r2SCAN+rVV10 predicts that MnFePtPd in No. 47 has a magnetic moment of 0.00 μB/formula unit.
r2SCAN+rVV10 predicts that Cu6MnWSe8 in No. 115 has a total spin moment of 3.00 μB/formula unit.
DFT-r2SCAN predicts that Cs3ScV2O8 in No. 164 has a net magnetic moment of 0.00 μB per formula unit.
DFT-r2SCAN gives EuGaO3 in No. 62 a net magnetic moment of 6.0 μB per formula unit.
DFT-PBEsol predicts that Co2Pd3 in No. 166 has a net moment per formula unit of 4.39 μB.
DFT-PBE predicts that Fe3ZnSi6 in No. 166 has a magnetic moment of 0.22 μB per formula unit.
r2SCAN+U gives FeGaMoO6 in No. 187 a net magnetic moment of 0.00 μB per formula unit.
DFT-r2SCAN gives GeOsS in No. 31 a net moment per formula unit of 0.00 μB.
r2SCAN+rVV10 gives PtGeS in Pca21 a net magnetic moment of 0.00 μB per formula unit.
r2SCAN+U gives Ca2MnO3 in No. 70 a net moment per formula unit of 0.00 μB.
r2SCAN+rVV10 gives AuGa3(NO2)4(NO3)16 in No. 5 a net moment of 0.00 μB/formula unit.
DFT (LDA) predicts that TaBe3 in R-3m has a net magnetic moment of 0.00 μB/formula unit.